Within Boltzmann equation in PET-MAD, on a structure that the potential relaxed and DFT didn't, ThOTe (P4/nmm) (temperature: 300) is found to have a relative coherence contribution to the lattice thermal conductivity at 300 K (BTE, machine-learned potential) of 1.65 %, a Γ_4ph/Γ_total of heat-carrying modes (300 K, BTE, ML potential) of 8.1 %, a thermal-conductivity-weighted median phonon mean free path at 300 K from the BTE with a machine-learning interatomic potential of 19.8 nm, a lattice thermal conductivity along the a axis at 300 K from the Boltzmann transport equation with a machine learning interatomic potential of 8.51 W/(m K), a κ_L along b at 300 K (BTE, MLIP) of 8.51 W/(m K) and a phonon thermal conductivity along the c axis at 300 K from the BTE with an ML potential of 2.31 W/(m K).
Cu2Ac2O5 (Pbam) (temperature: 300) was studied in Boltzmann equation in PET-OMat, on a structure that the potential relaxed and DFT didn't, where its relative coherence contribution to the lattice thermal conductivity at 300 K (BTE, machine-learned potential) equals 21.01 %, its Γ_4ph/Γ_total of heat-carrying modes (300 K, BTE, ML potential) equals 10.2 %, its thermal-conductivity-weighted median phonon mean free path at 300 K from the BTE with a machine-learning interatomic potential equals 5.5 nm, its lattice thermal conductivity along the a axis at 300 K from the Boltzmann transport equation with a machine learning interatomic potential equals 1.81 W/(m K), its κ_L along b at 300 K (BTE, MLIP) equals 1.48 W/(m K) and its phonon thermal conductivity along the c axis at 300 K from the BTE with an ML potential equals 3.00 W/(m K).
Within Boltzmann equation in PET-MAD, on a structure that the potential relaxed and DFT didn't, Li3VO4 (No. 121) (temperature: 300) is found to have a relative coherence contribution to the lattice thermal conductivity at 300 K (BTE, machine-learned potential) of 2.06 %, a Γ_4ph/Γ_total of heat-carrying modes (300 K, BTE, ML potential) of 8.2 %, a thermal-conductivity-weighted median phonon mean free path at 300 K from the BTE with a machine-learning interatomic potential of 33.4 nm, a lattice thermal conductivity along the a axis at 300 K from the Boltzmann transport equation with a machine learning interatomic potential of 15.86 W/(m K), a κ_L along b at 300 K (BTE, MLIP) of 15.86 W/(m K) and a phonon thermal conductivity along the c axis at 300 K from the BTE with an ML potential of 14.00 W/(m K).